Computed values

With DFT (r2SCAN), we obtain for intermetallic MgTi$_{2}$Ta (space group P4/mmm, tetragonal) a zz component of the Mg electric-field-gradient tensor in its principal axis system of -0.57 ×10²¹ V/m², an asymmetry parameter η of the Mg EFG tensor of 0.00, a modulus of the magnesium nuclear quadrupole coupling e²Qq/h of 2.72 MHz, a highest zero-field quadrupole resonance frequency of the Mg nuclei of 0.817 MHz, a zz component of the Ti electric-field-gradient tensor in its principal axis system of 1.95 ×10²¹ V/m² and an asymmetry parameter η of the Ti EFG tensor of 0.00.
Calculations on lithium copper zirconium sulfide (Li$_{2}$Cu$_{2}$ZrS$_{4}$) (space group C2/m, monoclinic) with DFT (r2SCAN) yield a zz component of the Li electric-field-gradient tensor in its principal axis system of 0.122 ×10²¹ V/m², an asymmetry parameter η of the Li EFG tensor of 0.12, a modulus of the lithium nuclear quadrupole coupling e²Qq/h of 0.118 MHz, a highest zero-field quadrupole resonance frequency of the Li nuclei of 0.059 MHz, a zz component of the Cu electric-field-gradient tensor in its principal axis system of 0.92 ×10²¹ V/m² and an asymmetry parameter η of the Cu EFG tensor of 0.64.
With DFT (r2SCAN), we obtain for intermetallic Rh$_{2}$AuZn$_{3}$ (space group Cmmm, orthorhombic) a zz component of the Rh electric-field-gradient tensor in its principal axis system of 1.53 ×10²¹ V/m² and an asymmetry parameter η of the Rh EFG tensor of 0.46.
With DFT (r2SCAN), we obtain for rubidium cadmium hafnium fluoride (RbCdHfF$_{7}$) (space group Cmcm, orthorhombic) a zz component of the Hf electric-field-gradient tensor in its principal axis system of -4.62 ×10²¹ V/m², an asymmetry parameter η of the Hf EFG tensor of 0.83, a modulus of the hafnium nuclear quadrupole coupling e²Qq/h of 376 MHz and a highest zero-field quadrupole resonance frequency of the Hf nuclei of 74.7 MHz.
Calculations on Pd9Ga2Te (space group P4/mmm) with DFT (r2SCAN) yield a zz component of the Ga electric-field-gradient tensor in its principal axis system of -0.16 ×10²¹ V/m², an asymmetry parameter η of the Ga EFG tensor of 0.00, a modulus of the gallium nuclear quadrupole coupling e²Qq/h of 0.644 MHz, a highest zero-field quadrupole resonance frequency of the Ga nuclei of 0.322 MHz, a zz component of the Te electric-field-gradient tensor in its principal axis system of 8.12 ×10²¹ V/m² and an asymmetry parameter η of the Te EFG tensor of 0.00.
With DFT (r2SCAN), we obtain for PdGeIrO6 (space group P-31c) a zz component of the Ge electric-field-gradient tensor in its principal axis system of 1.27 ×10²¹ V/m², an asymmetry parameter η of the Ge EFG tensor of 0.00, a modulus of the germanium nuclear quadrupole coupling e²Qq/h of 6.03 MHz, a highest zero-field quadrupole resonance frequency of the Ge nuclei of 1.01 MHz, a zz component of the O electric-field-gradient tensor in its principal axis system of -11.9 ×10²¹ V/m² and an asymmetry parameter η of the O EFG tensor of 0.53.
Calculations on lanthanum silver manganese chloride (LaAg$_{2}$MnCl$_{8}$) (space group P-1, triclinic) with r2SCAN+U+rVV10 yield a zz component of the Mn electric-field-gradient tensor in its principal axis system of -0.60 ×10²¹ V/m², an asymmetry parameter η of the Mn EFG tensor of 0.91, a modulus of the manganese nuclear quadrupole coupling e²Qq/h of 4.81 MHz and a highest zero-field quadrupole resonance frequency of the Mn nuclei of 1.29 MHz.
Calculations on intermetallic SrLa$_{3}$Ir (space group Imma, orthorhombic) with DFT (r2SCAN) yield a zz component of the Sr electric-field-gradient tensor in its principal axis system of 1.27 ×10²¹ V/m², an asymmetry parameter η of the Sr EFG tensor of 0.11, a modulus of the strontium nuclear quadrupole coupling e²Qq/h of 9.34 MHz and a highest zero-field quadrupole resonance frequency of the Sr nuclei of 1.56 MHz.